DFT results

r2SCAN gives Pd6Ge2S in #189 a unscreened plasma energy of free electrons of 3.89 eV, a lowest plasmon of 15.32 eV, a plasmonic quality −ε1/ε2 at 633 nm of 0.23, a sunlight absorbed by an opaque piece of 41 %, a daylight through a 10 nm film of 26 % and a width of hyperbolic range of 0.00 eV. r2SCAN gives Fe4CoNi15 in P4/mmm (remark: without LO-TO splitting) a highest zone-center phonon of 293 cm⁻¹. r²SCAN+rVV10 gives Ag2PbSeS in #108 a mean Bader basin volume (Ag) of 20.1 Å³, a mean Bader basin volume (Pb) of 24.8 Å³, a mean Bader basin volume (Se) of 30.5 Å³ and a mean Bader basin volume (S) of 24.5 Å³. r2SCAN predicts that ordered W0.5Mo0.5 in #65 has an absorption of a small sphere in water (400 to 700 nm) of 9.5 μm²/μm³ and an absorption of a small sphere in water (700 to 1350 nm) of 5.1 μm²/μm³. r2SCAN gives TaV2Mo5 intermetallic in #139 a lowest optical phonon at the zone centre (negative if imaginary) of 142.4 cm⁻¹. r²SCAN with HSE06 band edges predicts that an interstitial H atom in HfS2 (hafnium sulfide) in #227 (optimal growth conditions for forming the defect) has a formation energy with Fermi level in mid gap of 0.55 eV. HSE06 gives MgHg(SeO4)2 in C2/m a calculated least direct gap of 4.09 eV, a calculated band gap with spin-orbit coupling of 3.72 eV and a calculated least direct gap with spin-orbit coupling of 4.09 eV. r²SCAN+rVV10 gives KCa2PuBr8 in P2/m an energy above hull of 60 meV/atom, a cohesive energy of 3.82 eV/atom, a density of 4.05 g/cm³ and a formation energy with spin-orbit coupling of -2.073 eV/atom. HSE06+SOC predicts that holes in BaGa2H2 (barium gallium hydride) in #164 has a highest power factor over relaxation time (300 K) of 2.5 ×10¹⁰ W/(m K² s), a highest power factor over relaxation time (600 K) of 7.9 ×10¹⁰ W/(m K² s) and a highest power factor over relaxation time (900 K) of 17 ×10¹⁰ W/(m K² s). r2SCAN gives V2FeRuAs2 in Pm an electron density of states mass of 0.99 m_e, an effective density of conduction states at 300 K of 2.5e+19 per cm³, a distance to the next conduction band of 0.00 eV, a hole mass of 1.1 m_e, a hole density of states mass of 1.5 m_e and an effective density of valence states at 300 K of 4.4e+19 per cm³. r²SCAN+rVV10 gives Na3Sr2UTe6 (sodium strontium uranium telluride) in #12 a volume of 34 Å³ per atom. r2SCAN predicts that MoZn3 in Pm-3m has an elastic constant (C11) of 248 GPa, an elastic constant (C12) of 107 GPa and an elastic constant (C44) of 104 GPa. r²SCAN+rVV10 predicts that CuGa2Cl8 (copper gallium chloride) in #14 has a mean on site force constant (Cu) of 119 N/m, a mean on site force constant (Ga) of 236 N/m and a mean on site force constant (Cl) of 98 N/m. r2SCAN predicts that HfNb5C4 (hafnium niobium carbide) in #12 has an elastic constant (C44) of 138 GPa, an elastic constant (C55) of 82.0 GPa, an elastic constant (C66) of 115 GPa, an elastic constant (C15) of -21.3 GPa, an elastic constant (C25) of 0.3 GPa and an elastic constant (C35) of 16.3 GPa. HSE06 predicts that ordered InAs0.25P0.75 in #38 has a calculated band gap of 1.1 eV. PBEsol gives KTlInF7 (potassium thallium indium fluoride) in #74 (Imm2 ordered phase, 0% dissimilar pairs) a volume of 16 Å³ per atom. r2SCAN predicts that BaPd in Pm-3m has a volume of 29 Å³ per atom. r2SCAN gives KLu2F7 (potassium lutetium fluoride) in #65 an energy above hull of 33 meV/atom, a cohesive energy of 5.69 eV/atom and a density of 5.40 g/cm³. r2SCAN predicts that Sn-119 Mossbauer data on Ca2Pt4GaSn3 intermetallic in #115 has a mean isomer shift against CaSnO3 or SnO2 of 1.60 mm/s. DD-r²SCANH with spin-orbit coupling predicts that Na6TeO6 in P21/c has a calculated band gap of 5.5 eV. r²SCAN with HSE06 band edges gives an interstitial H atom in zircon-type LaVO4 (optimal growth conditions for forming the defect) a formation energy with Fermi level in mid gap of 0.15 eV. HSE06 gives Ni2Ti3O8 (nickel titanium oxide) in #12 a largest spin moment on one atom of 1.725 μB. the study of a defect in HSE06 (with r²SCAN's lattice and size correction) predicts that an interstitial Ni atom in ordered LiTa0.5Nb0.5O3 in #146 has a defect's donor level by HSE06, below the conduction-band bottom of 0.68 eV and a defect's deepest level by HSE06, from the nearer band edge of 1.47 eV. r²SCAN+SOC predicts that holes in Ca3Pb intermetallic in #221 (remark: The undoped crystal's own electrons and holes change the coefficient by 10 μV/K or more up to 10²⁰ per cm³ at 300 K, up to 10²¹ at 600 K and up to 10²¹ at 900 K, and the second set's often at heavier doping and lower temperature too. Those values, of which some even have their sign reversed, hang on the overlap, and on giving electrons and holes the same relaxation time. r2SCAN can close a real gap. HSE06 gives these bands no gap) has a Seebeck coefficient at 900 K (doping 1e+18 per cm³) of -35 μV/K, a Seebeck coefficient at 900 K (doping 1e+19 per cm³) of -34 μV/K, a Seebeck coefficient at 900 K (doping 1e+20 per cm³) of -26 μV/K and a Seebeck coefficient at 900 K (doping 1e+21 per cm³) of 46 μV/K. When BPNBr2Cl3 (orthorhombic) is measured, the density is 2.624 g/cm³ (X-ray density). r²SCAN+rVV10 gives ordered BPNBr2Cl3 in #64 an energy above hull of 53 meV/atom, a cohesive energy of 3.48 eV/atom and a density of 2.71 g/cm³. SevenNet-l3i5 (machine-learned potential) gives TaNb2W3 intermetallic in #10 a highest zone-centre vibration of the computed cell of 225.6 cm⁻¹. r2SCAN predicts that Zr3Ag2In4 in C2/m has a reflectance (450 nm) of 45 %, a reflectance (550 nm) of 44 %, a reflectance (633 nm) of 47 % and a reflectance (650 nm) of 48 %. r²SCAN+SOC predicts that LuPt2Al intermetallic in #225 has a density of states within about 0.2 eV of the Fermi level of 0.409 states/eV per atom and a mean Fermi velocity of 8.002 10⁵ m/s. r²SCAN+rVV10 gives La4Ir2Ag in R-3m (remark: metallic, and in good metals electrons carry most of the heat) a bulk over shear modulus of 2.26, a longitudinal sound speed of 2.60 km/s, a transverse sound speed of 1.37 km/s, a mean sound speed of 1.53 km/s, a Debye temperature of 146 K and a minimum lattice thermal conductivity of 0.30 W/(m K). r²SCAN+rVV10 predicts that KPtH2Cl8 in P-1 has a magnetic moment of 0.0 μB per atom. r²SCAN shifted to the HSE06 gap predicts that Sr2ZnZrS5 (strontium zinc zirconium sulfide) in #36 has a calculated onset above band gap of 0.46 eV, an onset of direct absorption at 10 per μm of 3.32 eV, a direct absorption at 589 nm of 0.44 per μm and an efficiency of an ideal solar cell 0.5 μm thick by direct absorption of 15.5 %. r²SCAN+rVV10 predicts that SrBiAuSe3 (strontium bismuth gold selenide) in #11 has an elastic constant (C46) of -5.7 GPa.